Computed values

Calculations on Ag4HgSi2S7 (Cc) with r2SCAN meta-GGA yield a square of the largest thickness-shear coupling factor k of 17.5 %, a largest effective transverse piezoelectric coefficient of a clamped film of 0.90 C m⁻² and an energy harvesting figure of merit in the optimum orientation of 6.9 GPa.

Calculations on NH3 (P213) with r2SCAN+rVV10 and r2SCAN yield a square of the largest thickness-shear coupling factor k of 10.5 %, a largest effective transverse piezoelectric coefficient of a clamped film of 0.18 C m⁻² and an energy harvesting figure of merit in the optimum orientation of 1.1 GPa.

With r2SCAN+U and HSE06, we obtain for LaO$_{4}$SrV (I4mm) a square of the largest thickness-shear coupling factor k of 1.4 %, a largest effective transverse piezoelectric coefficient of a clamped film of 0.63 C m⁻² and an energy harvesting figure of merit in the optimum orientation of 1.7 GPa.

With r2SCAN+U and HSE06, we obtain for Gd5V2O12 (C2) a square of the largest thickness-shear coupling factor k of 1.2 %, a largest effective transverse piezoelectric coefficient of a clamped film of 0.48 C m⁻² and an energy harvesting figure of merit in the optimum orientation of 1.5 GPa.

Calculations on AgInS$_{4}$Zn$_{2}$ (I-42m) with r2SCAN meta-GGA yield a square of the largest thickness-shear coupling factor k of 1.6 %, a largest effective transverse piezoelectric coefficient of a clamped film of 0.22 C m⁻² and an energy harvesting figure of merit in the optimum orientation of 0.6 GPa.

With r2SCAN meta-GGA, we obtain for half-Heusler GePtTi a square of the largest thickness-shear coupling factor k of 0.0 %, a largest effective transverse piezoelectric coefficient of a clamped film of 0.00 C m⁻² and an energy harvesting figure of merit in the optimum orientation of 0 GPa.

With r2SCAN meta-GGA, we obtain for BiIrTe (P2$_{1}$3) a square of the largest thickness-shear coupling factor k of 0.1 %, a largest effective transverse piezoelectric coefficient of a clamped film of 0.16 C m⁻² and an energy harvesting figure of merit in the optimum orientation of 0.1 GPa.

Calculations on grattarolaite (Fe3O3(PO4)) (R3m) with r2SCAN+U and HSE06 yield a square of the largest thickness-shear coupling factor k of 4.3 %, a largest effective transverse piezoelectric coefficient of a clamped film of 0.73 C m⁻² and an energy harvesting figure of merit in the optimum orientation of 5.1 GPa.

With r2SCAN meta-GGA, we obtain for Ba$_{3}$N$_{4}$O$_{9}$Si$_{6}$ (P3) a square of the largest thickness-shear coupling factor k of 1.1 %, a largest effective transverse piezoelectric coefficient of a clamped film of 0.30 C m⁻² and an energy harvesting figure of merit in the optimum orientation of 1.2 GPa.

With r2SCAN meta-GGA, we obtain for AgBO$_{4}$Zn$_{2}$ (I-42m) a square of the largest thickness-shear coupling factor k of 4.6 %, a largest effective transverse piezoelectric coefficient of a clamped film of 0.54 C m⁻² and an energy harvesting figure of merit in the optimum orientation of 3.1 GPa.

Calculations on K4BaSi3O9 (Ama2) with r2SCAN meta-GGA yield a square of the largest thickness-shear coupling factor k of 2.1 %, a largest effective transverse piezoelectric coefficient of a clamped film of 0.31 C m⁻² and an energy harvesting figure of merit in the optimum orientation of 1.4 GPa.

Calculations on Cu3VTe2Se2 (Cmm2) with r2SCAN meta-GGA yield a square of the largest thickness-shear coupling factor k of 1.6 %, a largest effective transverse piezoelectric coefficient of a clamped film of 0.19 C m⁻² and an energy harvesting figure of merit in the optimum orientation of 0.43 GPa.

Calculations on zinc telluride (ZnTe) (P6$_{4}$22) with r2SCAN+rVV10 and r2SCAN yield a square of the largest thickness-shear coupling factor k of 1.3 %, a largest effective transverse piezoelectric coefficient of a clamped film of 0.50 C m⁻² and an energy harvesting figure of merit in the optimum orientation of 1.9 GPa.

With r2SCAN meta-GGA, we obtain for GeRuSe (Pmn2$_{1}$) a square of the largest thickness-shear coupling factor k of 1.3 %, a largest effective transverse piezoelectric coefficient of a clamped film of 0.34 C m⁻² and an energy harvesting figure of merit in the optimum orientation of 0.42 GPa.

Calculations on magnesium ditantalate (MgTa$_{2}$O$_{6}$) (P321) with r2SCAN meta-GGA yield a square of the largest thickness-shear coupling factor k of 0.3 %, a largest effective transverse piezoelectric coefficient of a clamped film of 0.72 C m⁻² and an energy harvesting figure of merit in the optimum orientation of 2.7 GPa.

With r2SCAN+U and HSE06, we obtain for CrLuO$_{4}$ (I4$_{1}$22) a square of the largest thickness-shear coupling factor k of 0.1 %, a largest effective transverse piezoelectric coefficient of a clamped film of 0.13 C m⁻² and an energy harvesting figure of merit in the optimum orientation of 0.2 GPa.